ScInS2 (P63/mmc) was studied in MACE-MPA-0 (machine-learned potential), where its unit-cell volume (Z = 2) equals 183.3 Å³.

triclinic C10H8ClNO2S (P-1, no. 2) was studied in SevenNet-0+D3(BJ) (machine-learned potential), where its cell volume equals 522.6 Å³, its number of atoms in the cell equals 46 and its volume per atom equals 11.36 Å³.

Within HSE06 hybrid DFT, TiNb2Ge (Cmcm) is found to have a cell volume V of 264.5 Å³ and a number of formula units Z of 4.

NiAs-type PtSn was studied in DFT (PBEsol), where its unit cell volume (4 atoms) equals 80.10 Å³ and its volume per atom equals 20.03 Å³.

B2 LiMg (Pm-3m, no. 221) was studied in MACE-MPA-0 (machine-learned potential), where its conventional cell volume (2 atoms) equals 40.62 Å³ and its volume per atom equals 20.31 Å³.

triclinic Hf2Ta4Rh5Ir2Sb7 (P1, no. 1) was studied in r2SCAN meta-GGA, where its cell volume (Z = 1) equals 414.8 Å³.

Within PBE+D3(BJ), rhombohedral AgAsNF (R3m, no. 160) is found to have a unit-cell volume (hexagonal axes, 12 atoms) of 161.9 Å³ and a volume per atom of 13.49 Å³.

tetragonal Ta5CrFe4 (P4/mmm, no. 123) was studied in r2SCAN meta-GGA, where its volume of the conventional unit cell equals 143.9 Å³ and its number of atoms in the cell equals 10.